Compound & Space group & Theory & Cell volume [Å³] & Number of formula units Z \\
\hline
Br6 Cd1 V2 & C2/m & rev-vdW-DF2 & 480.0 & 2 \\